Compound & Space group & Case & Functional & Remark & Result & experimental value \\
\hline
orthorhombic Al₃BAs₄ & Amm2 & same cell size and shape as Al₃BP₄ & HSEsol & - & calculated smallest direct gap 1.326 eV & - \\
orthorhombic WO₃ & Pbcn & S_O, Wyckoff position 8d at (0.22, 0.49, 0.01), chemical potential limit that minimizes the defect formation energy & r2SCAN with HSE06 band edges & further charges may be stable & formation energy with Fermi level at valence band top (charge +4) -7.99 eV; formation energy with Fermi level at valence band top (charge +2) -3.10 eV; formation energy with Fermi level at valence band top (charge +1) -0.48 eV; formation energy with Fermi level at valence band top (charge 0) 1.70 eV & - \\
monoclinic Sn₃Na₄S₈ & C2/c & Mössbauer signal from 119Sn nuclei & DFT-r2SCAN & - & mean isomer shift against CaSnO3 or SnO2 1.25 mm/s & - \\
Zn3Al2Te6 & R3 & - & r2SCAN+rVV10 & - & calculated non-polar reference's band gap 0.49 eV & - \\
Mn2SiB2 & P4/mbm & - & DFT-r2SCAN & - & net magnetic moment 0.00 μB/atom & - \\
monoclinic In₄Cu₂Ca₃ & C2/m & - & DFT-r2SCAN & - & volume 24.1 Å³/atom & - \\
La3Al5O12 & Ia-3d & interstitial Se & r2SCAN, against HSE06's band edges & - & defect's donor level, below the conduction-band bottom 2.80 eV; defect's acceptor level, above the valence-band top 3.89 eV; defect's deepest level, from the nearer band edge 2.40 eV & - \\
R-3m RbNdO₂ (0001) grown on I-42d copper aluminum ditelluride (103), coincidence cell 3 & - & - & r2SCAN+rVV10 & - & work of separation 0.350 J/m²; shortest distance across 3.54 Å; interface dipole -3.14 eV & - \\
orthorhombic Zn₂Au₅Li & Pbam & - & DFT-r2SCAN & - & density 14.64 g/cm³; energy above competing phases 14 meV/atom; cohesive energy 2.99 eV/atom; states at Fermi level 0.26 per eV per atom & - \\
monoclinic LaSe₂ & P2₁/c & - & r2SCAN+rVV10 & - & rms displacement at 298 K (La, a) 0.091 Å; rms displacement at 298 K (La, b) 0.084 Å; rms displacement at 298 K (La, c) 0.085 Å; rms displacement at 298 K (Se, a) 0.089 Å; rms displacement at 298 K (Se, b) 0.098 Å; rms displacement at 298 K (Se, c) 0.094 Å & - \\
orthorhombic NbSr₂Li₃N₄ & Pnnm & - & DFT-r2SCAN & - & strongest infrared line 604 cm-1; strongest infrared line's intensity 1688 km/mol; total infrared intensity 8667 km/mol; highest polar longitudinal frequency 801 cm-1 & - \\
tetragonal Ir₆RuTi & P4/mmm & - & DFT-r2SCAN & - & resistivity times mean free path along worst axis 7.80 ×10⁻¹⁶ Ω m² & - \\
cubic DyH₂ & Fm-3m & - & DFT-r2SCAN & metallic, and in good metals electrons carry most of the heat & bulk over shear modulus 1.51; longitudinal sound speed 4.62 km/s; transverse sound speed 2.74 km/s; mean sound speed 3.04 km/s; Debye temperature 399 K; minimum lattice thermal conductivity 1.1 W/(m K) & - \\
rhombohedral IrCdSr₃O₆ & R-3c & temperature: 300 K & DFT-r2SCAN & - & median free path (heat carriers) 24 nm; median speed (heat carriers) 2.5 km/s; median lifetime (heat carriers) 8.1 ps & - \\
tetragonal Al₄ZnNi & I4₁/amd & - & DFT-r2SCAN & - & quadrupole coupling size (Zn) 3.49 MHz; highest NQR line (Zn) 1.05 MHz; field gradient Vzz (Al) -1.47 ×10²¹ V/m²; field gradient's asymmetry (Al) 0.84; quadrupole coupling size (Al) 5.23 MHz; highest NQR line (Al) 1.42 MHz & - \\
tetragonal In₂TeS₂ & I4₁md & - & r2SCAN+rVV10 & - & vibrational free energy (50 K) 29 meV/atom; vibrational free energy (100 K) 23 meV/atom; vibrational free energy (200 K) -2 meV/atom; vibrational free energy (298 K) -37 meV/atom; vibrational free energy (600 K) -187 meV/atom; vibrational free energy (1000 K) -445 meV/atom & - \\
tetragonal CdAuNi₂ & P4/mmm & - & DFT-r2SCAN & - & mean Fermi velocity 2.856 10⁵ m/s & - \\
trigonal In₃SCl₇ & P3m1 & - & r2SCAN+rVV10 & - & calculated layer band gap 3.86 eV & - \\
monoclinic NiSbTe₃ & C2/m & - & DFT-HSE06 & - & calculated band gap 0.00 eV & - \\
monoclinic InLiTeS & Cc & - & r2SCAN+rVV10 & - & energy above hull 19 meV/atom; cohesive energy 3.38 eV/atom; density 4.30 g/cm³; formation energy with spin-orbit coupling -0.914 eV/atom & - \\
SrCa3Sn2 & Pmc21 & - & DFT-r2SCAN & - & largest longitudinal e 0.17 C/m²; largest longitudinal d 4.2 pC/N; largest shear d 7.9 pC/N; size of hydrostatic d 0.8 pC/N; largest longitudinal g 18.7 mV m/N; largest thickness coupling k2 0.2 % & - \\
W(110) on Al2O3(01−12) (corundum structure) & - & - & r2SCAN+rVV10 with HSE06 band edges & - & electron barrier 3.86 eV & W on Al2O3: Schottky barrier for electrons 3.9 eV (film, STM hot-electron injection) \\
orthorhombic MgK₂S₂ & Ibam & - & DFT-HSE06 & - & calculated band gap 3.90 eV & - \\
rhombohedral Pt₂HfSe₆ & R-3 & same cell size and shape as HfPt₂S₆ & rVV10 & without LO-TO splitting & highest zone-center phonon frequency 231 cm-1 & - \\
tetragonal AcOCl & P4/nmm & - & DFT-r2SCAN & - & nearest neighbours (Ac–O) 2.48 Å; nearest neighbours (Ac–Cl) 3.24 Å & - \\
monoclinic Mn₃CuCl₈ & C2/m & - & DFT-HSE06 & - & calculated least direct gap 1.80 eV & - \\
monoclinic Bi₅Au₄Mg & C2/m & - & r2SCAN+rVV10 & - & interband ε2 (0.5 eV) 66; interband ε2 (0.75 eV) 61; interband ε2 (1 eV) 51; interband ε2 (1.25 eV) 43; interband ε2 (1.5 eV) 39; interband ε2 (2 eV) 26 & - \\
Mg2AuAlSe4 & I-42m & - & DFT-HSE06 & - & calculated least direct gap 2.30 eV; calculated band gap with spin-orbit coupling 2.19 eV; calculated least direct gap with spin-orbit coupling 2.22 eV & - \\
trigonal MgGeZnSe₃ & P3m1 & - & PET-OMat-S (machine-learned potential) & - & formation energy -0.60 eV/atom & - \\
BaAu2GeSe4 & I222 & - & r2SCAN+rVV10 & - & calculated least direct gap 0.61 eV; calculated band gap with spin-orbit coupling 0.59 eV & - \\
triclinic ZnBaP₂O₇ & P-1 & Va_Zn, at the chemical potential limit most favorable to the defect & r2SCAN with HSE06 band edges & - & formation energy with Fermi level in mid gap 0.48 eV & - \\
orthorhombic Mn₄Nb₃B₇ & Cmcm & - & DFT-r2SCAN & - & mean Bader basin volume (Nb) 11.9 Å³; mean Bader basin volume (Mn) 9.7 Å³; mean Bader basin volume (B) 8.6 Å³ & - \\